- indium (space group No. 70): r²SCAN unit-cell volume (8 atoms) 210.9 Å³, volume per atom 26.36 Å³
- CuPt7 (space group No. 225): PET-OMAD-S (machine-learned potential) volume of the conventional unit cell 466.9 Å³, number of formula units Z 4
- Cu2S (space group P21): r²SCAN unit-cell volume 714.2 Å³, number of formula units Z 16, volume per atom 14.88 Å³
- C6H6ClNO (space group No. 4): HSE06+D3(BJ) unit cell volume 313.1 Å³, number of formula units Z 2, volume per atom 10.44 Å³
- GdMg2P2 (space group P-3m1): r²SCAN unit cell volume (5 atoms) 103.8 Å³, volume per atom 20.77 Å³
- TiNbO4 (space group I41md): GGA-PBE volume of the unit cell (Z = 4) 273.6 Å³
- HgAg2Br2I2 (space group No. 1): GGA-PBEsol volume of the unit cell (7 atoms) 233.2 Å³, volume per atom 33.31 Å³
- V3O4 (space group I4/mmm): r²SCAN unit cell volume (14 atoms) 136.5 Å³
- Rh2AgSc3Ge3 (space group No. 38): SevenNet-l3i5 (machine-learned potential) unit cell volume 313.1 Å³, number of atoms in the cell 18
- MgSnO3 (space group R3c): r²SCAN conventional cell volume (hexagonal axes) 333.0 Å³, number of atoms in the cell 30
- WTiSr2O6 (space group No. 225): r²SCAN cell volume 491.6 Å³, number of formula units Z 4
- La5YAu4Ag2 (space group I4mm): r²SCAN unit cell volume 636.3 Å³, number of atoms in the cell 24, volume per atom 26.51 Å³